DFT results

## LiCdBO3 [P-6]
r2SCAN meta-GGA results
n(Cd 4d) per atom summed over filled states: 9.9
occupied Cd 4d band centre relative to the VBM: -6.67 eV
n(B 2p) per atom summed over filled states: 1.1
occupied B 2p band centre relative to the VBM: -4.45 eV
n(O 2p) per atom summed over filled states: 5.1
occupied O 2p band centre relative to the VBM: -2.88 eV

## Ho$_{2}$SbO$_{2}$ [I4/mmm]
r2SCAN meta-GGA results
n(Ho 5d) per atom summed over filled states: 1.4
E$_{F}$-referenced center of mass of the occupied Ho 5d partial DOS: -4.47 eV
n(Sb 5s) per atom summed over filled states: 1.7
E$_{F}$-referenced center of mass of the occupied Sb 5s partial DOS: -8.96 eV
n(Sb 5p) per atom summed over filled states: 3.8
E$_{F}$-referenced center of mass of the occupied Sb 5p partial DOS: -1.98 eV

## NiPtSi$_{2}$ [P2$_{1}$/m]
r2SCAN meta-GGA results
n(Ni 3d) per atom summed over filled states: 8.9
E$_{F}$-referenced center of mass of the occupied Ni 3d partial DOS: -2.95 eV
n(Pt 5d) per atom summed over filled states: 8.9
E$_{F}$-referenced center of mass of the occupied Pt 5d partial DOS: -5.03 eV
n(Si 3p) per atom summed over filled states: 2.8
E$_{F}$-referenced center of mass of the occupied Si 3p partial DOS: -4.89 eV

## C$_{15}$H$_{10}$F$_{2}$N$_{2}$O$_{5}$ [Pc]
r²SCAN+rVV10 results
n(N 2p) per atom summed over filled states: 2.8
occupied N 2p band centre relative to the VBM: -6.70 eV
n(F 2p) per atom summed over filled states: 5.2
occupied F 2p band centre relative to the VBM: -6.06 eV

## Cu$_{6}$GaSn [Pmm2]
r2SCAN meta-GGA results
n(Cu 3d) per atom summed over filled states: 9.8
E$_{F}$-referenced center of mass of the occupied Cu 3d partial DOS: -3.34 eV
n(Ga 4s) per atom summed over filled states: 1.4
E$_{F}$-referenced center of mass of the occupied Ga 4s partial DOS: -7.10 eV
n(Ga 4p) per atom summed over filled states: 2.9
E$_{F}$-referenced center of mass of the occupied Ga 4p partial DOS: -3.83 eV

## SrMgNiF6 [P-31c]
r²SCAN+U results
n(Ni 3d) per atom summed over filled states: 8.1
occupied Ni 3d band centre relative to the VBM: -1.33 eV
n(F 2p) per atom summed over filled states: 5.8
occupied F 2p band centre relative to the VBM: -2.63 eV

## ZnRuSbO$_{6}$ [P4$_{2}$nm]
r2SCAN meta-GGA results
n(Zn 3d) per atom summed over filled states: 9.9
occupied Zn 3d band centre relative to the VBM: -4.40 eV
n(Ru 4d) per atom summed over filled states: 5.5
occupied Ru 4d band centre relative to the VBM: -4.13 eV
n(Sb 5s) per atom summed over filled states: 0.7
occupied Sb 5s band centre relative to the VBM: -8.65 eV

## Sr$_{3}$BiGaO$_{6}$ [P2$_{1}$/c]
r2SCAN meta-GGA results
n(Bi 6s) per atom summed over filled states: 1.6
occupied Bi 6s band centre relative to the VBM: -9.03 eV
n(Bi 6p) per atom summed over filled states: 1.6
occupied Bi 6p band centre relative to the VBM: -3.71 eV
n(Ga 4s) per atom summed over filled states: 0.5
occupied Ga 4s band centre relative to the VBM: -6.43 eV

## LiCdCoF$_{6}$ [C2/c]
r²SCAN+U results
n(Cd 4d) per atom summed over filled states: 10
occupied Cd 4d band centre relative to the VBM: -4.93 eV
n(Co 3d) per atom summed over filled states: 6.6
occupied Co 3d band centre relative to the VBM: -4.41 eV
n(F 2p) per atom summed over filled states: 5.7
occupied F 2p band centre relative to the VBM: -2.24 eV

## Sm(IO3)3·2H2O [P-1]
r²SCAN+rVV10 results
n(Sm 5d) per atom summed over filled states: 1.1
occupied Sm 5d band centre relative to the VBM: -3.21 eV
n(H 1s) per atom summed over filled states: 0.4
occupied H 1s band centre relative to the VBM: -6.51 eV
n(I 5p) per atom summed over filled states: 2.2
occupied I 5p band centre relative to the VBM: -4.88 eV

## Th$_{3}$Tl$_{5}$ [Cmcm]
r2SCAN meta-GGA results
n(Th 6d) per atom summed over filled states: 2.8
E$_{F}$-referenced center of mass of the occupied Th 6d partial DOS: -2.10 eV
n(Th 5f) per atom summed over filled states: 0.4
E$_{F}$-referenced center of mass of the occupied Th 5f partial DOS: -1.24 eV
n(Tl 6s) per atom summed over filled states: 1.3
E$_{F}$-referenced center of mass of the occupied Tl 6s partial DOS: -6.71 eV

## Fe2Rh4ZnAl [P4/mmm]
r2SCAN meta-GGA results
n(Fe 3d) per atom summed over filled states: 6.4
E$_{F}$-referenced center of mass of the occupied Fe 3d partial DOS: -3.92 eV
n(Rh 4d) per atom summed over filled states: 8.5
E$_{F}$-referenced center of mass of the occupied Rh 4d partial DOS: -2.89 eV
n(Zn 3d) per atom summed over filled states: 10
E$_{F}$-referenced center of mass of the occupied Zn 3d partial DOS: -7.12 eV

## Mn$_{2}$Te$_{3}$O$_{8}$ [C2/c]
r²SCAN+U results
n(O 2p) per atom summed over filled states: 5.1
occupied O 2p band centre relative to the VBM: -3.73 eV

## CeAcSbO$_{2}$ [I4mm]
r2SCAN meta-GGA results
n(Ce 5d) per atom summed over filled states: 1.5
E$_{F}$-referenced center of mass of the occupied Ce 5d partial DOS: -4.08 eV
n(Ce 4f) per atom summed over filled states: 1.1
E$_{F}$-referenced center of mass of the occupied Ce 4f partial DOS: -1.12 eV
n(Ac 6d) per atom summed over filled states: 1.4
E$_{F}$-referenced center of mass of the occupied Ac 6d partial DOS: -3.90 eV

## TaTcS4 [Pm]
r²SCAN+rVV10 results
n(Ta 5d) per atom summed over filled states: 3.9
n(Tc 4d) per atom summed over filled states: 5.7
occupied Tc 4d band centre relative to the VBM: -3.49 eV
n(S 3p) per atom summed over filled states: 4.3
occupied S 3p band centre relative to the VBM: -3.91 eV

## YRu$_{2}$RhB$_{2}$ [Cmmm]
r2SCAN meta-GGA results
n(B 2p) per atom summed over filled states: 2.4
E$_{F}$-referenced center of mass of the occupied B 2p partial DOS: -3.98 eV